crystal  symmetry  theory  local spin moment on Ti [μ_B]
Na2Ti2Sb2O  I4/mmm  SCAN  0.54
rhombohedral titanium trifluoride  -  r2SCAN meta-GGA  0.73